First-principles data

Q: What does r2SCAN with spin–orbit coupling give for RaSi<sub>7</sub>P<sub>10</sub> in P1?
A: The r2SCAN gap with the coupling is 1.07 eV.

Q: What does r2SCAN+rVV10 shifted to the HSE06 gap give for N<sub>2</sub>H<sub>8</sub>TiP<sub>4</sub>O<sub>13</sub> in P-1?
A: The refractive index at 589 nm (at 48° from b) is 1.65, the refractive index at 589 nm (at 42° from c) is 1.67 and the refractive index at 589 nm (at 32° from a) is 1.71.